Formula; Space group; System; Functional; Remark; Result
AlN; -; B-B pair (B_Al–B_Al); r2SCAN meta-GGA; some electrons of B_Al–B_Al(-2) may be the host's own; metastable transition level ε(2-/-) measured from the VBM 4.20 eV
ordered Hf0.5Zr0.5O2; Pc, no. 7; H-vacancy pair (H_i–Va_O), ordered alloy; r2SCAN meta-GGA; -; metastable transition level ε(2+/3+) measured from the VBM 2.91 eV
baddeleyite-type HfO2; -; In-C pair (In_Hf–C_O); r2SCAN meta-GGA; the host may rearrange around C_O–In_Hf(+2); metastable transition level ε(+/2+) measured from the VBM 2.26 eV
monoclinic ZrO2; P21/c; C on O's site next to Y on Zr's site; HSE06 hybrid DFT; -; "metastable transition level ε(3+/4+) measured from the VBM 1.89 eV; metastable transition level ε(3+/4+) measured down from the CBM 3.32 eV; metastable transition level ε(+/2+) measured from the VBM 3.31 eV; metastable transition level ε(+/2+) measured down from the CBM 1.89 eV; metastable transition level ε(0/+) measured from the VBM 3.03 eV; metastable transition level ε(0/+) measured down from the CBM 2.17 eV"